First-principles data

At the r²SCANh level, cubic CuBe2B (Fm-3m, #225) shows a magnetic moment of 0.00 μB/formula unit. At the r²SCAN+U level, monoclinic CuMg2NiO4 (P2/m, #10) shows a net magnetic moment of 0.00 μB/formula unit. At the DFT (r2SCAN) level, tetragonal CrCo2PdN (P4/mmm, #123) (remark: another spin order may be lower) shows a net moment per formula unit of 6.31 μB. According to DFT (r2SCAN), tetragonal Dy2Ir2In (P4/mbm, #127) (remark: 4f moments left out) has a total spin moment per formula unit of 0.00 μB. According to DFT (r2SCAN), Eu2BrClF2 (P4mm) (remark: the magnetic order is undecided) has a magnetic moment of 14.00 μB per formula unit. At the DFT (r2SCAN) level, tetragonal AgAlTe2 (P-4m2, #115) shows a net magnetic moment of 0.00 μB per formula unit. According to DFT (r2SCAN), tetragonal SrLu2Pd3 (P4/mmm, #123) has a net moment of 0.00 μB/formula unit. At the DFT (r2SCAN) level, trigonal Mg2Nb2C (P-3m1, #164) shows a total magnetic moment of 0.00 μB per formula unit. According to hybrid DFT (HSE06), monoclinic BiScSe3 (P2_1/m, #11) has a net moment of 0.00 μB/formula unit. According to rev-vdW-DF2, KCu2S2 (Pnnm) has a total magnetic moment per formula unit of 0.00 μB. According to DFT (r2SCAN), trigonal Li2MgCr2O8 (P-3, #147) has a magnetic moment per formula unit of 0.00 μB. At the r²SCAN+U level, rhombohedral ZnNiTi(PO4)3 (R3c, #161) shows a total spin moment of 1.00 μB/formula unit. According to hybrid DFT (HSE06), CsErS2 (R-3m) (remark: other calculations of this phase find no net moment) has a net moment per formula unit of 3.0 μB. According to DFT (LDA), cubic Ag2CoSn (Fm-3m, #225) (remark: another spin order may be lower) has a total magnetic moment per formula unit of 1.01 μB. According to DFT (r2SCAN), orthorhombic NiSi (Pmmn, #59) has a magnetic moment of 0.00 μB/formula unit. At the DFT (r2SCAN) level, Ta5GaSn2 (I4/mcm) shows a magnetic moment per formula unit of 0.00 μB. At the r²SCAN+U+rVV10 level, monoclinic MnNpCl5 (C2/c, #15) shows a total spin moment per formula unit of 1.00 μB. At the DFT (r2SCAN) level, NdAu5As2 (P21/m) (remark: 4f moments left out) shows a net moment per formula unit of 0.00 μB. At the HSE06+D3 level, orthorhombic (NO2)8(PBrF5)(PF6)7 (Cmm2, #35) shows a total spin moment of 0.00 μB per formula unit. At the r²SCAN+U+rVV10 level, K2MoO3(C2O4)·H2O (P21/c) shows a net magnetic moment of 0.00 μB/formula unit. At the RPBE level, orthorhombic MnFeCo (Fmm2, #42) shows a net moment of 0.00 μB/formula unit. At the DFT-PBEsol level, trigonal CoAl5 (P-3m1, #164) (remark: another spin order may be lower) shows a total spin moment of 0.54 μB per formula unit. According to DFT-PBE, Li3B (Fm-3m) has a net magnetic moment of 0.00 μB/formula unit. According to DFT (r2SCAN), tetragonal MnFeAl (I4mm, #107) has a net moment of 5.78 μB per formula unit.